Formula & Symmetry & Case & Theory & Remark & Calculated band-gap energy [eV] & lab value \\
\hline
Cs₂Ag₂Ni(SCN)₆·2H₂O & P2₁/c & - & HSE06 & - & 4.36 & - \\
RbTe₂Ti & C2/c & - & HSE06 & - & 1.91 & - \\
Br₁₂NaV₅ & P1 & - & HSE06 & - & 1.34 & - \\
CsLiTl2Cl8 & R32 & - & HSE06 & - & 3.50 & - \\
Ga₃N₅Sr₃ & P1̄ & - & HSE06 & - & 2.56 & - \\
MoN₄Ti₄ & I4/m & (001)-oriented surface, 8.4 Å thick & PBEsol & - & 0.00 & - \\
Sr2Ca3As3 & P63/mcm & - & HSE06 & - & 0.00 & - \\
HfIn₂O₆Zn & R3 & lattice parameters set to ZnIn₂GeO₆ values & HISS & - & 5.13 & - \\
HoGaBr6 & C2/m & - & r2SCAN+rVV10 & 4f levels left out & 3.82 & - \\
Mg₅Zn & P4/mmm & (110)-oriented surface, 11.2 Å thick & HSE06 & - & 0.00 & - \\
Pt₃Rh₃Ti₂ & R3̄m & lattice parameters set to Ti₂Zn₃Rh₃ values & rMS-RPBEl & - & 0.00 & - \\
MgSb2F12 & P-1 & - & HSE06 & - & 7.05 & - \\
CoCuSn₄ & C2/c & - & r2SCAN & - & 0.00 & - \\
Co₄NbRu & F4̄3m & +1.5% equibiaxial strain in (111) & LDA & - & 0.00 & - \\
SnSe2 & Ibam & - & HSE06 & - & 2.14 & SnSe2 (phase not stated): band gap = 1.0 eV (single crystal, indirect, forbidden transitions, optical absorption) \\
Ag₄AsSb₃Se₈ & R3̄m & - & r2SCAN & - & 0.00 & - \\
FeLiNbSn & F4̄3m & - & HSE06 & - & 1.17 & - \\
AgPt₂Ru₃ & Cm & - & PBEsol & - & 0.00 & - \\
Cl₅FFr₂V & I4mm & - & HSE06 & - & 2.80 & - \\
Au₆Ni₁₁Si & P3̄ & - & r2SCAN & - & 0.00 & - \\
S₅Sb₄ & P2₁ & P = 2 GPa & TASK & - & 1.66 & - \\
NH3SO3 & Pbca & - & HSE06 & - & 7.74 & - \\
10H-zinc sulfide & - & - & GW (G₀W₀@r2SCAN) & - & 3.68 & ZnS (β, zincblende, F-43m): band gap = 3.84 eV \\
Co₄FeGa & C2/m & - & r2SCAN & - & 0.00 & - \\